Q: What does DFT-r2SCAN give for orthorhombic Ca-Sn compound CaSn2 (Cmmm)?
A: The E_hull is 100 meV atom⁻¹, the cohesive energy E_c is 3.32 eV/atom, the total DOS at the Fermi energy is 0.37 per eV per atom, the unrenormalised electronic heat capacity coefficient is 2.61 mJ/(mol K²), the ρ is 5.68 g/cm³ and the spin-orbit-corrected formation energy per atom is -0.448 eV/atom.

Task: estimate the DFT-r2SCAN result for NbV2Ir (P42/mmc).
Answer: E_hull 84 meV atom⁻¹, cohesive energy E_c 6.18 eV/atom, total DOS at the Fermi energy 0.56 per eV per atom, unrenormalised electronic heat capacity coefficient 5.28 mJ/(mol K²), ρ 10.89 g/cm³ and spin-orbit-corrected formation energy per atom -0.463 eV/atom

Q: What does a learned potential, harmonic, at constant volume, on a structure that the potential relaxed and DFT didn't give for cubic Fe-Al compound Fe3Al (Fm-3m)?
A: The harmonic vibrational heat capacity at T = 298 K using a machine-learning force field (MLFF) is 89.2 J/(mol K).

Task: estimate the DFT-r2SCAN result for tetragonal Y-Zr-Ni compound YZr2Ni (P4mm).
Answer: E_hull 94 meV atom⁻¹, cohesive energy E_c 5.17 eV/atom, total DOS at the Fermi energy 0.72 per eV per atom, unrenormalised electronic heat capacity coefficient 6.76 mJ/(mol K²) and ρ 6.29 g/cm³